Simulation summary

tetragonal MgHf2Ru5B2 (P4/mbm) by r²SCAN → resistivity times mean free path along worst axis 18.7 ×10⁻¹⁶ Ω m²
tetragonal SrMg9Al2 (I41/amd) by r²SCAN → resistivity times mean free path along worst axis 23.0 ×10⁻¹⁶ Ω m²
tetragonal BaCuSn3 (I4mm) by r²SCAN → resistivity times mean free path along worst axis 80.8 ×10⁻¹⁶ Ω m²
NiIrSn2 (Pmma) by r²SCAN → resistivity times mean free path along worst axis 13.1 ×10⁻¹⁶ Ω m²
monoclinic ScZr2Te4 (C2/m) by r²SCAN+rVV10 → resistivity times mean free path along worst axis 77.5 ×10⁻¹⁶ Ω m²
tetragonal BaMgRh (P4/nmm) by r²SCAN → resistivity times mean free path along worst axis 36.7 ×10⁻¹⁶ Ω m²
orthorhombic Ni2RhTe4 (Imma) by r²SCAN → resistivity times mean free path along worst axis 24.4 ×10⁻¹⁶ Ω m²
Zr2Ti3Ru (R-3m) by r²SCAN → resistivity times mean free path along worst axis 17.7 ×10⁻¹⁶ Ω m²